Calculated properties

Al3P2As (space group I-4m2) by PET-OMAD-S+D3(BJ) (machine-learned potential) => elastic constant C44 52.87 GPa, Poisson's ratio (Hill average) 0.291, Vickers hardness (empirical estimate) 6.019 GPa, longitudinal speed of sound in a polycrystal 6.812 km/s, transverse speed of sound in a polycrystal 3.699 km/s, elastic Debye temperature 447.5 K
MgHg3S4 (space group P-4m2) by PET-MAD-S 1.6 (machine-learned potential) => elastic constant C44 21.99 GPa, Poisson's ratio (Hill average) 0.382, longitudinal speed of sound in a polycrystal 3.459 km/s, transverse speed of sound in a polycrystal 1.510 km/s, elastic Debye temperature 173.1 K
Ru4Ni5 (space group I4/mmm, #139), in the unit cell of Fe4Ni5 by MACE-MPA-0 (machine-learned potential) => elastic constant C44 195.3 GPa, Poisson's ratio (Hill average) 0.325, longitudinal speed of sound in a polycrystal 7.403 km/s, transverse speed of sound in a polycrystal 3.770 km/s, elastic Debye temperature 558.3 K
W4Nb5 (space group P-3m1, #164) by PET-MAD-S 1.6 (machine-learned potential) => elastic constant C44 53.26 GPa, Poisson's ratio (Hill average) 0.348, longitudinal speed of sound in a polycrystal 4.213 km/s, transverse speed of sound in a polycrystal 2.033 km/s, elastic Debye temperature 263.8 K